Calculated properties

amorphous C78H22 at 2.661 g/cm³
functional: r2SCAN+rVV10
remark: a learned potential made the glass; the glass is under strong stress; this method failed its lab check; its conductivities tend to be low
thermal conductivity (Allen-Feldman, 600 K): 2.91 W/m·K